## orthorhombic Sr2PdF6 (Cmce, #64)
r²SCAN results
remark: without LO-TO splitting
highest Γ-point phonon frequency: 530 cm⁻¹

## orthorhombic SrPt5Ge2 (Immm, #71)
r²SCAN results
main component V_zz of the EFG tensor at Sr: 3.90 ×10²¹ V/m²
EFG asymmetry (Sr): 0.14
Sr NQCC (absolute value): 28.8 MHz
highest zero-field quadrupole resonance frequency of the Sr nuclei: 4.79 MHz
main component V_zz of the EFG tensor at Ge: 9.79 ×10²¹ V/m²

## rhombohedral BiFeO3 (R3m, #160)
PBEsol+U results
maximum longitudinal piezoelectric coefficient e_33*: 4.34 C/m2
absolute hydrostatic piezoelectric constant d_h: 18.3 pC/N
maximum longitudinal piezoelectric voltage coefficient g_33*: 210 mV m/N
maximum thickness-mode electromechanical coupling coefficient k_t²: 39.7 %
maximum squared thickness-shear coupling factor: 88.9 %
maximum effective transverse piezoelectric stress constant of a clamped thin film: 14 C/m2

## monoclinic SnCd5SeTe5 (Pm, #6)
PET-OMat-S (machine-learned potential) results
mean atomic volume: 33.2 Å3/atom

## monoclinic K3Ni2TaO6 (C2/m, #12), neutral O vacancy defect
r2SCAN+U results
change in total cell magnetization due to one vacancy: -2 Bohr magnetons

## hexagonal Hf2N2Se (P63/mmc, #194)
r²SCAN results
cell parameter a: 3.607 angstrom
cell parameter along the c axis: 13.15 angstrom
mass density: 10.40 g/cm3
mean nearest-neighbor separation: 2.277 angstrom

## monoclinic CaIn3Ga (C2/m, #12)
r²SCAN results
imaginary part of the interband dielectric function at 0.5 eV: 129
imaginary part of the interband dielectric function at 0.75 eV: 79
imaginary part of the interband dielectric function at 1 eV: 58
imaginary part of the interband dielectric function at 1.25 eV: 48
imaginary part of the interband dielectric function at 1.5 eV: 38
imaginary part of the interband dielectric function at 2 eV: 26

## orthorhombic MoPd5 (Cmmm, #65)
GGA-PBEsol results
lowest zone-center optical phonon frequency (negative if imaginary): 124.5 cm⁻¹

## rhombohedral GeBi2Se4 (R3m, #160), isolated sheet, 1 layer
LDA results
cleaving energy: 0.34 J/m²

## monoclinic Ba2Ag5AsSe5S (Cm, #8)
GGA-PBEsol results
ΔE_f: -0.63 eV per atom

## amorphous Si65Y35 oxynitride with 37% N
HSE results
remark: a learned potential made the glass
theoretical bandgap energy with band tails included: 4.567 eV

## orthorhombic Ho3ReB7 (Cmcm, #63)
r²SCAN results
ρ × λ (worst axis): 50.6 ×10⁻¹⁶ Ω m²
charge-current spin polarization P_j: 1 %